Calculated properties

body-centered cubic silver; SevenNet-0 (machine-learned potential); unit cell volume 36.21 Å³; number of atoms in the cell 2; volume per atom 18.10 Å³
15R-ZnS (R3m); PBE; unit-cell volume (hexagonal axes) 605.7 Å³; number of formula units Z 15
W2Ta3C5 (R-3m); PET-OMAD-S (machine-learned potential); unit cell volume (hexagonal axes) 320.0 Å³; number of atoms in the cell 30
FeMnNi2 (Pmmm, No. 47); MEAM (force field) (remark: not the ground state); volume of the unit cell 46.40 Å³; number of formula units Z 1
HfSi8TiW2 (Amm2, No. 38); MACE-MPA-0 (machine-learned potential) (remark: doubtful: it relaxed to a cell whose proportions differ from the given one's by over 8%); unit cell volume 347.0 Å³; number of atoms in the cell 24
calomel (mercurous chloride); r2SCAN+D4; volume of the unit cell (8 atoms) 219.7 Å³; volume per atom 27.46 Å³
CuPdTe3 (R-3m, No. 166); r2SCAN+rVV10; unit-cell volume (hexagonal axes, Z = 6) 715.8 Å³
Cs2KRbHg2Te2 (P4222); PBEsol; unit cell volume 633.5 Å³; number of formula units Z 2
Al6CaO13Sr3 (R3m, No. 160); SevenNet-l3i5 (machine-learned potential); volume of the unit cell (hexagonal axes) 1124 Å³; number of atoms in the cell 69; volume per atom 16.29 Å³
B14BeMg (Imma, No. 74); r2SCAN; cell volume (64 atoms) 474.9 Å³; volume per atom 7.420 Å³
α-Sn (Fd-3m); SevenNet-l3i5 (machine-learned potential); unit-cell volume (8 atoms) 294.6 Å³; volume per atom 36.82 Å³
ZrNiAuAl (P-3m1); PBEsol; volume of the unit cell (8 atoms) 129.8 Å³
Cu6Sn5 (C2/c, No. 15); HSEsol; unit cell volume (Z = 4) 760.8 Å³
Al3RhSn2Y3 (P-62m, No. 189); r2SCAN; conventional cell volume (Z = 1) 195.9 Å³
Cu2FeIn4 (I4/mmm, No. 139); HSE06 (remark: not the ground state); unit cell volume 264.8 Å³; number of formula units Z 2
AuCu II; PBE; unit cell volume 600.8 Å³; number of formula units Z 20; volume per atom 15.02 Å³
Co2ZnSn4 (R-3m); PBEsol; conventional cell volume (hexagonal axes, 21 atoms) 393.0 Å³
CN3V4 (Pm-3m, No. 221); PBEsol; conventional cell volume (8 atoms) 68.20 Å³; volume per atom 8.525 Å³
AgAu3Sb4Te4 (Cm, No. 8); PET-OMat-S (machine-learned potential) (remark: doubtful: it relaxed to a cell whose proportions differ from the given one's by over 8%); conventional cell volume (Z = 2) 695.1 Å³
GdNa2O4Tb (I-4m2, No. 119); r2SCAN; conventional cell volume 223.4 Å³; number of atoms in the cell 16
Ga2N4ScY (P4/mmm, No. 123); PBEsol; unit cell volume 91.74 Å³; number of formula units Z 1
IrO4Pt (Cmmm, No. 65); r2SCAN; volume of the unit cell 129.6 Å³; number of atoms in the cell 12; volume per atom 10.80 Å³
GePRu2Sr (I4mm, No. 107); PBEsol; unit-cell volume (10 atoms) 177.8 Å³
Al3Mo (Immm, No. 71); r2SCAN; unit cell volume 119.8 Å³; number of formula units Z 2